Ti2FeNi in Fm-3m was studied in r²SCAN, where its L* value equals 77, its CIELAB red-green coordinate a* equals 0.00, its b* value equals 1 and its C* value in CIELAB color space equals 1. hexagonal MgNi3Si2 in P6/mmm, #191 was studied in r²SCAN, where its L* value equals 81, its CIELAB red-green coordinate a* equals -1, its b* value equals 11 and its C* value in CIELAB color space equals 11. Within r²SCAN, monoclinic Ag5TeO4 in C2/m, #12 is found to have a L* value of 59, a CIELAB red-green coordinate a* of 12, a b* value of 11 and a C* value in CIELAB color space of 16. Within r²SCAN, tetragonal Sr2Au4ZnGe3 in P-4m2, #115 is found to have a L* value of 81, a CIELAB red-green coordinate a* of -6, a b* value of 3 and a C* value in CIELAB color space of 7. Within r²SCAN, BaCoIrP2 in I-4m2 is found to have a L* value of 67, a CIELAB red-green coordinate a* of 10, a b* value of 0.00 and a C* value in CIELAB color space of 10. monoclinic ordered Zr0.5Ti0.5Se2 in P2/m, #10 was studied in r2SCAN+rVV10, where its L* value equals 69, its CIELAB red-green coordinate a* equals 4, its b* value equals 17 and its C* value in CIELAB color space equals 18. orthorhombic Ca6Ag5Si in Cmmm, #65 was studied in r²SCAN, where its L* value equals 84, its CIELAB red-green coordinate a* equals 0.00, its b* value equals 15 and its C* value in CIELAB color space equals 15. Within r²SCAN, hexagonal LaRh3Ge2 in P6/mmm, #191 is found to have a L* value of 81, a CIELAB red-green coordinate a* of 1, a b* value of 16 and a C* value in CIELAB color space of 16. orthorhombic Ba2Mg5In5 in Pmmm, #47 was studied in r²SCAN, where its L* value equals 84, its CIELAB red-green coordinate a* equals 2, its b* value equals 1 and its C* value in CIELAB color space equals 2. Within r²SCAN, monoclinic Ca2Pt2GaGe3 in Cm, #8 is found to have a L* value of 74, a CIELAB red-green coordinate a* of -2, a b* value of 1 and a C* value in CIELAB color space of 2. orthorhombic La7Co2In3 in Cmmm, #65 was studied in r²SCAN, where its L* value equals 78, its CIELAB red-green coordinate a* equals 0.00, its b* value equals 0.00 and its C* value in CIELAB color space equals 0.00. AgAu4Sb in Cmmm was studied in r²SCAN, where its L* value equals 86, its CIELAB red-green coordinate a* equals -2, its b* value equals 4 and its C* value in CIELAB color space equals 5. Rh2AuIn4 in R-3m was studied in r²SCAN, where its L* value equals 83, its CIELAB red-green coordinate a* equals -3, its b* value equals 6 and its C* value in CIELAB color space equals 7. cubic Co2FeAl in Fm-3m, #225 was studied in r²SCAN, where its L* value equals 86, its CIELAB red-green coordinate a* equals -10, its b* value equals 9 and its C* value in CIELAB color space equals 14. orthorhombic Ba2AlSb2 in Ibam, #72 was studied in r2SCAN+rVV10, where its L* value equals 63, its CIELAB red-green coordinate a* equals 0.00, its b* value equals -6 and its C* value in CIELAB color space equals 6. tetragonal DyRuAsO in P4/nmm, #129 was studied in r²SCAN, where its L* value equals 74, its CIELAB red-green coordinate a* equals -5, its b* value equals 6 and its C* value in CIELAB color space equals 7. monoclinic La4BiPS2 in P2/m, #10 was studied in r2SCAN+rVV10, where its L* value equals 59, its CIELAB red-green coordinate a* equals -3, its b* value equals -3 and its C* value in CIELAB color space equals 4. cubic Nb6VSn in Pm-3, #200 was studied in r²SCAN, where its L* value equals 83, its CIELAB red-green coordinate a* equals -1, its b* value equals 3 and its C* value in CIELAB color space equals 3. Within r²SCAN, hexagonal LaPtP in P-6m2, #187 is found to have a L* value of 69, a CIELAB red-green coordinate a* of 6, a b* value of -2 and a C* value in CIELAB color space of 6. Within r²SCAN, Hf2NiAl8 in P4/mmm is found to have a L* value of 77, a CIELAB red-green coordinate a* of 1, a b* value of -1 and a C* value in CIELAB color space of 2. Within r²SCAN, ScZrGa4 in Imm2 is found to have a L* value of 77, a CIELAB red-green coordinate a* of 1, a b* value of -1 and a C* value in CIELAB color space of 2. Within r²SCAN, tetragonal Er2Au2In in P4/mbm, #127 is found to have a L* value of 79, a CIELAB red-green coordinate a* of 11 and a C* value in CIELAB color space of 14. tetragonal AgSbSeS in P4/mmm, #123 was studied in r²SCAN, where its L* value equals 84, its CIELAB red-green coordinate a* equals -7, its b* value equals 3 and its C* value in CIELAB color space equals 8. rhombohedral CaScSe2 in R-3m, #166 was studied in r²SCAN, where its L* value equals 39, its CIELAB red-green coordinate a* equals 6, its b* value equals -4 and its C* value in CIELAB color space equals 7. monoclinic TlSn2Cl6 in C2/m, #12 was studied in r2SCAN+rVV10, where its L* value equals 60, its CIELAB red-green coordinate a* equals 5, its b* value equals 39 and its C* value in CIELAB color space equals 39. Within r²SCAN, HfTa3Cr8 in P3m1 is found to have a L* value of 83, a CIELAB red-green coordinate a* of -1, a b* value of -2 and a C* value in CIELAB color space of 2. Within r²SCAN, Sc3Zn2 in P4/mmm is found to have a L* value of 74, a CIELAB red-green coordinate a* of 0.00, a b* value of 2 and a C* value in CIELAB color space of 2. Within r²SCAN, monoclinic Y2Au3Si2 in C2/m, #12 is found to have a L* value of 77, a CIELAB red-green coordinate a* of 1, a b* value of 0.00 and a C* value in CIELAB color space of 1. Within r²SCAN, hexagonal Hf3Zr3GeSb2 in P-62m, #189 is found to have a L* value of 82, a CIELAB red-green coordinate a* of -7, a b* value of 19 and a C* value in CIELAB color space of 20. Hf2VAl3 in P63/mmc was studied in r²SCAN, where its L* value equals 78, its CIELAB red-green coordinate a* equals -1, its b* value equals 2 and its C* value in CIELAB color space equals 2. Within r²SCAN, tetragonal ordered HfTa0.5Nb2.5 in I4/mmm, #139 is found to have a L* value of 76, a CIELAB red-green coordinate a* of 12, a b* value of 3 and a C* value in CIELAB color space of 12. orthorhombic HfCuZn2 in Cmcm, #63 was studied in r²SCAN, where its L* value equals 79, its CIELAB red-green coordinate a* equals 0.00, its b* value equals 0.00 and its C* value in CIELAB color space equals 0.00.